formula  symmetry  system  method  remark  result  experimental value
C6H4B2O4  Pbca  -  r2SCAN+rVV10  -  Bader partial charge averaged over C sites 0.35 e; Bader partial charge averaged over H sites -0.27 e; Bader partial charge averaged over B sites 2.24 e; Bader partial charge averaged over O sites -1.37 e  -
Nb2PtAl3  Cmmm, #65  +2% isotropic strain within the (001) plane  BEEF-vdW  -  electronic density of states near the Fermi level (within about 0.2 eV) 0.428 states/eV per atom; strain energy 9.340 meV/atom; mean in-plane stress (negative in compression) 4.154 GPa  -
Sc2O2IBr  C2/m  -  r2SCAN+rVV10  -  electron occupation of the 3d subshell per scandium atom 1.3; scandium 3d band centre (filled states only, valence band top at zero) -3.64 eV; electron occupation of the 2p subshell per oxygen atom 4.9; oxygen 2p band centre (filled states only, valence band top at zero) -3.82 eV; electron occupation of the 5p subshell per iodine atom 5.4; iodine 5p band centre (filled states only, valence band top at zero) -1.44 eV  -
TaNbPdPt  P4mm  -  r2SCAN  -  unscreened plasma frequency 4.86 eV; Fermi velocity vF (rms) 5.24 ×10⁵ m/s; ρλ 11.7 ×10⁻¹⁶ Ω m²; lowest plasma frequency ωp 3.94 eV; max. plasma freq. 5.25 eV; ρ0λ along the best axis 9.97 ×10⁻¹⁶ Ω m²  -
YLuNi4Sb2  P-6m2, #187  1/1 superlattice  r2SCAN  -  enthalpy of formation -0.62 eV atom⁻¹  -
alpha-magnesium chloride  -  -  r2SCAN+rVV10 shifted to the HSE06 gap  -  ordinary-ray index of refraction at a wavelength of 589 nm 1.74; refractive index nc at 589 nm 1.71  refractive index 1.675 (chloromagnesite, at 589 nm, in the basal plane), refractive index 1.59 (hexagonal, at 589 nm, along c, 298 K)
Al4GeHfO10  Amm2  at 2.5 GPa  LMBJ  -  computed E_gap 6.31 eV  -
Ti3SnO8  Immm, #71  -  r2SCAN  -  electron effective mass 1.10 mₑ  -
MnPt3Cu  Cmcm, #63  -  r2SCAN  metallic, and in good metals electrons carry most of the heat  ratio of bulk modulus to shear modulus 2.61; speed of longitudinal sound waves 4.38 km s⁻¹; transverse sound velocity 2.21 km s⁻¹; vm 2.47 km s⁻¹; Debye temperature θD 304 K; minimum lattice contribution to the thermal conductivity 0.83 W/mK  -
ordered ZnSe0.75S0.25  R3m, #160  temp. 300 K  r2SCAN  -  percentage ratio of third-order to harmonic forces under classical thermal sampling 21; % of heat-carrying phonon scattering from 4ph processes 15; percentage contribution of tunneling to thermal conductivity 2  -
Ni2VGa  P4/mmm, #123  -  r2SCAN  -  unscreened plasma frequency 4.26 eV; Fermi velocity vF (rms) 4.23 ×10⁵ m/s; ρλ 12.9 ×10⁻¹⁶ Ω m²; lowest plasma frequency ωp 4.10 eV; max. plasma freq. 4.58 eV; ρ0λ along the best axis 12.3 ×10⁻¹⁶ Ω m²  -
Ca2ZrSnO6  R3  -  r2SCAN  -  electron Fröhlich coupling constant 2.39; electron polaron binding energy 181 meV; m*_pol (electron) 1.3 mₑ; effective LO phonon energy ħω_LO 73 meV  -
dolomite CaMgC2O6  R-3  +1.6% uniaxial strain along [11-20], other dimensions held  r2SCAN  -  ε(0) 7.6  unstrained CaMgC2O6 (dolomite, R-3): static permittivity 8
K2ThCl8  C2/m, #12  -  r2SCAN+rVV10  -  computed smallest direct gap 3.25 eV; computed band gap with SOC 3.24 eV  -
NbMnSn4  P6_222, #180  -  r2SCAN with spin–orbit coupling  -  magnetic anisotropy energy density 0.95 MJ/m³; anisotropy energy E_ani 0.78 meV per magnetic atom; μ₀H_K 7.9 T; magnetic hardness parameter √(K/(μ₀M_s²)) 3.60; theoretical limit of the magnetic energy product (BH)_max 18 kJ/m³; total spin magnetisation (μ₀M_spin) 0.30 T  -
TiNbWAl  F-43m, #216  -  PBEsol  -  elastic stiffness coefficient c44 83.45 GPa; Poisson's ratio (Hill) 0.356; polycrystalline P-wave velocity 5.378 km s⁻¹; aggregate shear-wave velocity VS 2.544 km s⁻¹; elastic Debye temperature θD 337.6 K  -
Sc2NiB6  Pbam  -  r2SCAN  -  density of states at the Fermi energy 0.33 per eV per atom  -
Mn8Ge  I4/mmm, #139  non-spin-polarized  r2SCAN  -  enthalpy of formation 0.44 eV atom⁻¹  -
Rh4SiP  R-3m, #166  -  r2SCAN  -  density of states at the Fermi energy 0.44 per eV per atom  -
MgZrN2  R-3m  -  B3PW91  -  computed E_gap 2.50 eV  -
NaLi2PaS4  P2/m  -  r2SCAN  -  electron occupation of the 6d subshell per protactinium atom 2.8; electron occupation of the 5f subshell per protactinium atom 1.7; protactinium 5f band centre (filled states only, valence band top at zero) -1.12 eV; electron occupation of the 3p subshell per sulfur atom 4.7; sulfur 3p band centre (filled states only, valence band top at zero) -1.63 eV  -
LiMg4Au3Al4O12  C2/m, #12  -  r2SCAN with independent particles and HSE06's gap, where absorption reaches 1 per μm  by direct transitions alone, 0.85 eV above the indirect gap  absorption onset (α = 1 μm⁻¹) 3.09 eV  -
Na3NbF7  Cm  -  HSE06  -  size of the largest magnetic moment inside any niobium atomic sphere 0.51 Bohr magnetons  -
Na2ZnSiS2Se2  Fmm2, #42  +2.4% isotropic strain within the (010) plane  SCAN+rVV10  -  computed E_gap 1.48 eV  -
Ru2ZnGa4Ge  P42/m  temperature: 600, bands: hse06, carriers: holes, doping: 19  phonons at Γ and the response to a field (r2SCAN)  -  ε_static as supplied to AMSET 36.1; effective polar phonon energy 27 meV  -
LuTiSbO6  P312, #149  in the LuHfSbO6 lattice  r2SCAN+D3(BJ)  -  lowest zone-centre optic mode frequency (negative when imaginary) 86.67 cm^-1; average ε∞ 4.513; n_avg (long-wavelength limit, mean over directions) 2.124; refractive index difference ne − no -0.277  -
ZrPdNiGe  F-43m  -  HSE06  doubtful: the cell is unstable against strain in DFT  elastic stiffness coefficient c11 163.3 GPa; elastic stiffness coefficient c12 170.5 GPa; elastic stiffness coefficient c44 -0.77 GPa  -
MgZr5N6  C2/m  -  r2SCAN  -  bulk modulus B0 245 GPa  -
SrGeSe3  C2/m, #12  (001) facet, 9.4 Å thick layer  LDA  -  VBM depth below vacuum 5.08 eV  -
2H-silver aluminate  -  -  r2SCAN  -  net spin moment 0.00 Bohr magnetons per atom  -
barium antimonate  P4/mmm, #123  +1% isotropic strain within the (001) plane  MS1  -  electronic density of states near the Fermi level (within about 0.2 eV) 0.243 states/eV per atom; strain energy 2.495 meV/atom; mean in-plane stress (negative in compression) 3.038 GPa  -
Ag2HgSnTe2S2  C2, #5  -  r2SCAN+rVV10  -  EFG Vzz (Ag) -7.26 ×10²¹ V/m²; electric field gradient asymmetry η at the silver nucleus 0.49; EFG Vzz (Sn) -1.28 ×10²¹ V/m²; electric field gradient asymmetry η at the tin nucleus 0.66; EFG Vzz (Te) 37.6 ×10²¹ V/m²; electric field gradient asymmetry η at the tellurium nucleus 0.99  -